Calculations on ZnPdLu2O6 in R-3, rhombohedral with r2SCAN+rVV10 yield a cell volume V (hexagonal axes, Z = 3) of 344.4 Å³.
With DFT (LDA), we obtain for Rb4OSe in P4/mmm, tetragonal a unit cell volume (Z = 1) of 184.3 Å³ and a volume per atom of 30.71 Å³.